formula & space group & system & theory & remark & result \\
\hline
Sr3Zn3In2 & Cmcm & - & r²SCAN & - & shear modulus of elasticity 17.7 GPa; modulus of elasticity 45.7 GPa; Poisson's ratio 0.29; density ρ 5.13 g cm⁻³; bulk modulus (K) 36.2 GPa; universal elastic anisotropy index 0.37 \\
La2MgCu3Zn4 & P-4m2 & - & r²SCAN & - & C11 83.3 GPa; C12 59.5 GPa; C13 67.2 GPa; C33 92.6 GPa; C44 35.1 GPa; C66 4.7 GPa \\
BaYAgTe3 & Cmcm & - & r2SCAN with spin–orbit coupling & The undoped crystal's own electrons and holes change the coefficient by 10 μV/K or more up to 10¹⁸ per cm³ at 900 K, and the second set's often at heavier doping and lower temperature too. Those values hang on the gap, and on giving electrons and holes the same relaxation time. r2SCAN usually makes a gap too narrow. HSE06 gives these bands a gap of 1.09 eV & intrinsic thermopower at 600 K with a scattering rate proportional to the density of states 278 μV K⁻¹; intrinsic thermopower at 900 K with a scattering rate proportional to the density of states 119 μV K⁻¹ \\
TiNbSi & P-62m & - & r²SCAN & - & lightness (L*) 82; CIELAB a* (+ red, − green) -2; colour coordinate b* 17; colour coordinate C* (CIELAB) 17 \\
a-Ge23Sn14Si6Te57 & - & - & r2SCAN with HSE06's shift & a learned potential made the glass & n at 1550 nm 4.490 \\
Cu2HgSnS4 & I-42m & - & r²SCAN & - & thermal pressure slope ∂P_th/∂T along a at 300 K 2.1 MPa/K; temperature derivative of thermal pressure in the b direction at 300 K 2.1 MPa/K; ∂P_c/∂T at constant strain at 300 K 1.9 MPa/K \\
Ca2Au6Sb & P-3m1 & - & r²SCAN & - & heat of formation -0.56 eV per atom \\
NbIrS4 & Pmn21 & hole carriers & HSE06 with spin–orbit coupling & - & thermoelectric power at 300 K and a carrier density of 1e+18 cm⁻³ 621 μV K⁻¹; thermoelectric power at 300 K and a carrier density of 1e+19 cm⁻³ 422 μV K⁻¹; thermoelectric power at 300 K and a carrier density of 1e+20 cm⁻³ 224 μV K⁻¹; thermoelectric power at 300 K and a carrier density of 1e+21 cm⁻³ 38 μV K⁻¹ \\
CaCoP2O7 & P21/c & - & HSE & - & calculated band gap E_g 5.02 eV \\
Zn2In2O5 & R3m & - & r²SCAN & - & C11 235 GPa; C12 160 GPa; C13 95.8 GPa; C33 223 GPa; C44 47.4 GPa; C14 0.1 GPa \\
Cu3Fe4V6O24 & P1 & - & r2SCAN+U & - & heat of formation -1.93 eV per atom \\
Rb2TeI6 & Fm-3m & - & r2SCAN with spin–orbit coupling & The undoped crystal's own electrons and holes change the coefficient by 10 μV/K or more up to 10¹⁸ per cm³ at 900 K, and the second set's often at heavier doping and lower temperature too. Those values hang on the gap, and on giving electrons and holes the same relaxation time. r2SCAN usually makes a gap too narrow. HSE06 gives these bands a gap of 1.51 eV & σ/τ at zero doping and T = 600 K 0.00016 ×10¹⁸ per Ω m s; σ/τ at zero doping and T = 900 K 0.013 ×10¹⁸ per Ω m s \\